Simulation summary

compound; symmetry; method; result
Eu; Cmme; DFT-r2SCAN; "ε2 at 0.5 eV excluding the intraband (Drude) term 28; ε2 at 0.75 eV excluding the intraband (Drude) term 31; ε2 at 1 eV excluding the intraband (Drude) term 30; ε2 at 1.25 eV excluding the intraband (Drude) term 22; ε2 at 1.5 eV excluding the intraband (Drude) term 19; ε2 at 2 eV excluding the intraband (Drude) term 14"
MgCuAu4; C2/m, No. 12; DFT-r2SCAN; "ε2 at 3 eV excluding the intraband (Drude) term 6.9; ε2 at 5 eV excluding the intraband (Drude) term 4.9"
Sr3Au4Ge4; Immm, No. 71; DFT-r2SCAN; "ε2 at 0.5 eV excluding the intraband (Drude) term 40; ε2 at 0.75 eV excluding the intraband (Drude) term 37; ε2 at 1 eV excluding the intraband (Drude) term 28; ε2 at 1.25 eV excluding the intraband (Drude) term 19; ε2 at 1.5 eV excluding the intraband (Drude) term 11; ε2 at 2 eV excluding the intraband (Drude) term 10"
Mg2IrSn2; C2/m, No. 12; DFT-r2SCAN; "ε2 at 0.5 eV excluding the intraband (Drude) term 87; ε2 at 0.75 eV excluding the intraband (Drude) term 48; ε2 at 1 eV excluding the intraband (Drude) term 29; ε2 at 1.25 eV excluding the intraband (Drude) term 17; ε2 at 1.5 eV excluding the intraband (Drude) term 14; ε2 at 2 eV excluding the intraband (Drude) term 11"
RhSn3; Cmce, No. 64; DFT-r2SCAN; "ε2 at 0.5 eV excluding the intraband (Drude) term 49; ε2 at 0.75 eV excluding the intraband (Drude) term 39; ε2 at 1 eV excluding the intraband (Drude) term 40; ε2 at 1.25 eV excluding the intraband (Drude) term 42; ε2 at 1.5 eV excluding the intraband (Drude) term 34; ε2 at 2 eV excluding the intraband (Drude) term 30"
Ba2Au3InSn4; P-4m2, No. 115; DFT-r2SCAN; "ε2 at 3 eV excluding the intraband (Drude) term 14; ε2 at 5 eV excluding the intraband (Drude) term 5.8"
Zr2BeAs; P21/m, No. 11; DFT-r2SCAN; "ε2 at 0.5 eV excluding the intraband (Drude) term 28; ε2 at 0.75 eV excluding the intraband (Drude) term 20; ε2 at 1 eV excluding the intraband (Drude) term 18; ε2 at 1.25 eV excluding the intraband (Drude) term 18; ε2 at 1.5 eV excluding the intraband (Drude) term 20; ε2 at 2 eV excluding the intraband (Drude) term 16"
Pd12PtIn3; P4/mmm; DFT-r2SCAN; "ε2 at 3 eV excluding the intraband (Drude) term 10; ε2 at 5 eV excluding the intraband (Drude) term 6.0"
Sr8Au3In4N5; Immm, No. 71; DFT-r2SCAN; "ε2 at 0.5 eV excluding the intraband (Drude) term 3.0; ε2 at 0.75 eV excluding the intraband (Drude) term 2.1; ε2 at 1 eV excluding the intraband (Drude) term 3.5; ε2 at 1.25 eV excluding the intraband (Drude) term 8.2; ε2 at 1.5 eV excluding the intraband (Drude) term 12; ε2 at 2 eV excluding the intraband (Drude) term 13"
YTe2; C2/m, No. 12; r²SCAN+rVV10; "ε2 at 0.5 eV excluding the intraband (Drude) term 6.1; ε2 at 0.75 eV excluding the intraband (Drude) term 5.1; ε2 at 1 eV excluding the intraband (Drude) term 5.1; ε2 at 1.25 eV excluding the intraband (Drude) term 5.3; ε2 at 1.5 eV excluding the intraband (Drude) term 5.9; ε2 at 2 eV excluding the intraband (Drude) term 9.3"
Er2Ni2Sn; P4/mbm; DFT-r2SCAN; "ε2 at 3 eV excluding the intraband (Drude) term 13; ε2 at 5 eV excluding the intraband (Drude) term 7.1"
CoZn; P4/mmm; DFT-r2SCAN; "ε2 at 3 eV excluding the intraband (Drude) term 14; ε2 at 5 eV excluding the intraband (Drude) term 10"
rocksalt YBi; Fm-3m, No. 225; r²SCAN+rVV10; "ε2 at 0.5 eV excluding the intraband (Drude) term 5.6; ε2 at 0.75 eV excluding the intraband (Drude) term 1.0; ε2 at 1 eV excluding the intraband (Drude) term 7.5; ε2 at 1.25 eV excluding the intraband (Drude) term 16; ε2 at 1.5 eV excluding the intraband (Drude) term 14; ε2 at 2 eV excluding the intraband (Drude) term 13"
Zr6AlC4; Cmcm, No. 63; DFT-r2SCAN; "ε2 at 3 eV excluding the intraband (Drude) term 13; ε2 at 5 eV excluding the intraband (Drude) term 8.8"
La3MgIr2; Ibam, No. 72; DFT-r2SCAN; "ε2 at 0.5 eV excluding the intraband (Drude) term 53; ε2 at 0.75 eV excluding the intraband (Drude) term 43; ε2 at 1 eV excluding the intraband (Drude) term 35; ε2 at 1.25 eV excluding the intraband (Drude) term 29; ε2 at 1.5 eV excluding the intraband (Drude) term 26; ε2 at 2 eV excluding the intraband (Drude) term 10"
Sc2Rh5ZnSi2; P4/mbm, No. 127; DFT-r2SCAN; "ε2 at 3 eV excluding the intraband (Drude) term 13; ε2 at 5 eV excluding the intraband (Drude) term 8.6"
Mg6RhAu5; Cmmm, No. 65; DFT-r2SCAN; "ε2 at 0.5 eV excluding the intraband (Drude) term 74; ε2 at 0.75 eV excluding the intraband (Drude) term 44; ε2 at 1 eV excluding the intraband (Drude) term 30; ε2 at 1.25 eV excluding the intraband (Drude) term 24; ε2 at 1.5 eV excluding the intraband (Drude) term 19; ε2 at 2 eV excluding the intraband (Drude) term 16"
Ca3MgGa3; Cmcm, No. 63; DFT-r2SCAN; "ε2 at 3 eV excluding the intraband (Drude) term 6.6; ε2 at 5 eV excluding the intraband (Drude) term 5.1"
FeCo4Ni4; I4/mmm, No. 139; DFT-r2SCAN; "ε2 at 0.5 eV excluding the intraband (Drude) term 69; ε2 at 0.75 eV excluding the intraband (Drude) term 40; ε2 at 1 eV excluding the intraband (Drude) term 30; ε2 at 1.25 eV excluding the intraband (Drude) term 28; ε2 at 1.5 eV excluding the intraband (Drude) term 28; ε2 at 2 eV excluding the intraband (Drude) term 22"
Au2ZnSb; R-3m, No. 166; DFT-r2SCAN; "ε2 at 3 eV excluding the intraband (Drude) term 6.6; ε2 at 5 eV excluding the intraband (Drude) term 4.8"
FeCo7; Fmmm, No. 69; DFT-r2SCAN; "ε2 at 3 eV excluding the intraband (Drude) term 17; ε2 at 5 eV excluding the intraband (Drude) term 4.4"
BaAu3P; Cmcm; DFT-r2SCAN; "ε2 at 0.5 eV excluding the intraband (Drude) term 40; ε2 at 0.75 eV excluding the intraband (Drude) term 36; ε2 at 1 eV excluding the intraband (Drude) term 32; ε2 at 1.25 eV excluding the intraband (Drude) term 22; ε2 at 1.5 eV excluding the intraband (Drude) term 17; ε2 at 2 eV excluding the intraband (Drude) term 16"
Sr2PdAlO6; I4/m, No. 87; DFT-r2SCAN; "ε2 at 3 eV excluding the intraband (Drude) term 6.6; ε2 at 5 eV excluding the intraband (Drude) term 4.7"
NiAs-type IrSn; -; DFT-r2SCAN; "ε2 at 0.5 eV excluding the intraband (Drude) term 8.5; ε2 at 0.75 eV excluding the intraband (Drude) term 13; ε2 at 1 eV excluding the intraband (Drude) term 16; ε2 at 1.25 eV excluding the intraband (Drude) term 18; ε2 at 1.5 eV excluding the intraband (Drude) term 26; ε2 at 2 eV excluding the intraband (Drude) term 16"
Nb5V2Mo4; C2/m; DFT-r2SCAN; "ε2 at 3 eV excluding the intraband (Drude) term 21; ε2 at 5 eV excluding the intraband (Drude) term 17"
Hf2Ni2Pd2InAl; P-4m2, No. 115; DFT-r2SCAN; "ε2 at 3 eV excluding the intraband (Drude) term 11; ε2 at 5 eV excluding the intraband (Drude) term 12"
Pd3AgHg2; Cmmm; DFT-r2SCAN; "ε2 at 3 eV excluding the intraband (Drude) term 8.4; ε2 at 5 eV excluding the intraband (Drude) term 5.2"
AgAuZn2; P4/mmm, No. 123; DFT-r2SCAN; "ε2 at 0.5 eV excluding the intraband (Drude) term 54; ε2 at 0.75 eV excluding the intraband (Drude) term 17; ε2 at 1 eV excluding the intraband (Drude) term 6.1; ε2 at 1.25 eV excluding the intraband (Drude) term 3.4; ε2 at 1.5 eV excluding the intraband (Drude) term 4.3; ε2 at 2 eV excluding the intraband (Drude) term 12"
Sr2MgIn8; P4/mmm, No. 123; DFT-r2SCAN; "ε2 at 3 eV excluding the intraband (Drude) term 5.3; ε2 at 5 eV excluding the intraband (Drude) term 3.9"
CaMgPt2Al2; P-3m1, No. 164; DFT-r2SCAN; "ε2 at 3 eV excluding the intraband (Drude) term 9.1; ε2 at 5 eV excluding the intraband (Drude) term 5.1"
ScRuRhSb; F-43m, No. 216; DFT-r2SCAN; "ε2 at 3 eV excluding the intraband (Drude) term 20; ε2 at 5 eV excluding the intraband (Drude) term 13"
CoRhGa2; P4/mmm, No. 123; DFT-r2SCAN; "ε2 at 3 eV excluding the intraband (Drude) term 11; ε2 at 5 eV excluding the intraband (Drude) term 7.2"